[HSEsol] SiGe7 (space group Pmm2), +2.25% shear strain between [100] and [010]: calculated smallest direct gap = 0.592 eV
[WC] LiInO2 (space group I41/amd): calculated smallest direct gap = 2.311 eV
[GW (G0W0@PBE)] LaYO3 (space group P3m1), at 2.5 GPa: calculated smallest direct gap = 6.277 eV
[HSE06] Sc2ZrHfO7 (space group Cmc21): calculated smallest direct gap = 4.848 eV
[PBE0] AlBNAs (space group R3m), biaxial ε∥ = +2.4%, (101̄0) plane: calculated smallest direct gap = 1.745 eV
[PBE+D3(BJ)] Ba₂ZnN₂ (space group I4/mmm): calculated smallest direct gap = 0.450 eV
[GW (G0W0@PBE)] InAlO₃ (space group R3m), biaxial ε∥ = +2.4%, (0001) plane: calculated smallest direct gap = 3.856 eV
[PW91] alpha-magnesium hydride (space group P4₂/mnm), under 5 GPa pressure: calculated smallest direct gap = 4.845 eV
[HSE06@PBE] zinc-blende GaAs (space group F-43m), +2.25% shear strain between [110] and [001]: calculated smallest direct gap = 1.020 eV; vs measured: unstrained GaAs (cubic, F-43m): band gap 1.42 eV (direct)
[PBE] In₃AsSb₂ (space group Imm2), (010) face, d_slab = 6.9 Å: calculated smallest direct gap = 0.654 eV
[HSE06@PBE] wurtzite magnesium telluride, biaxial ε∥ = +1.5%, (0001) plane: calculated smallest direct gap = 2.960 eV; vs measured: unstrained MgTe (β, wurtzite, P63mc): band gap 3.49 eV (direct)
[HSE06@PBE] KAs₄O₆Br (space group P6/mmm): calculated smallest direct gap = 4.489 eV